r2SCAN+D3(BJ) predicts that orthorhombic Cs<sub>2</sub>P<sub>2</sub>SO<sub>5</sub> (Imm2, orthorhombic) (remark: doubtful: it includes the strain energy of another functional's geometry) has an enthalpy of formation of -2.02 eV atom⁻¹. RPA@r2SCAN gives tetragonal TlHBr<sub>2</sub> (I4/mcm, tetragonal) an enthalpy of formation of -0.66 eV atom⁻¹. HSE06 gives Ba4Hf3TiO12 (P4/mmm) an enthalpy of formation of -3.39 eV atom⁻¹. r²SCAN gives rhombohedral LaMg<sub>3</sub>Co<sub>8</sub> (R3m, rhombohedral) an enthalpy of formation of 0.06 eV atom⁻¹. PBEsol gives tetragonal ordered Ti<sub>4</sub>Mo<sub>0.5</sub>W<sub>0.5</sub>Co<sub>3</sub> (I4/mmm, tetragonal) an enthalpy of formation of -0.32 eV atom⁻¹. r2SCAN+rVV10 predicts that monoclinic K<sub>3</sub>Mn<sub>5</sub>Al<sub>2</sub>Ge<sub>2</sub>O<sub>18</sub> (P2<sub>1</sub>, monoclinic) has an enthalpy of formation of -2.27 eV atom⁻¹. HSE06 predicts that ScLu2TaO7 (Cmcm) has an enthalpy of formation of -3.42 eV atom⁻¹. r²SCAN gives orthorhombic TaW<sub>2</sub>Mo (Imm2, orthorhombic) an enthalpy of formation of -0.10 eV atom⁻¹. r²SCAN gives monoclinic Cs<sub>2</sub>SrV<sub>2</sub>O<sub>7</sub> (C2/c, monoclinic) an enthalpy of formation of -2.74 eV atom⁻¹. r²SCAN gives hexagonal PbLa₃TbSi₃O₁₃ (P6₃, No. 173) an enthalpy of formation of -3.35 eV atom⁻¹. r²SCAN predicts that orthorhombic BaAg<sub>2</sub>Nb<sub>2</sub>O<sub>7</sub> (Imm2, orthorhombic) has an enthalpy of formation of -2.31 eV atom⁻¹. As measured, PbO2 (β, P42/mnm) has a formation enthalpy of -66.12 kcal/mol (298 K). PBEsol+D3(BJ) predicts that orthorhombic PbO<sub>2</sub> (Pnma, orthorhombic) (remark: doubtful: it includes the strain energy of another functional's geometry) has an enthalpy of formation of -1.00 eV atom⁻¹. r²SCAN gives Nd2Tc2O7 (Fd-3m) an enthalpy of formation of -2.66 eV atom⁻¹. rSCAN predicts that cubic BaSrZn (F-43m, cubic) has an enthalpy of formation of -0.01 eV atom⁻¹. TM predicts that PtAgCu2Al6 (P3m1) has an enthalpy of formation of -0.26 eV atom⁻¹. WC predicts that tetragonal MnFePtNi<sub>9</sub> (P4mm, tetragonal) (remark: doubtful: it includes the strain energy of another functional's geometry) has an enthalpy of formation of -0.08 eV atom⁻¹.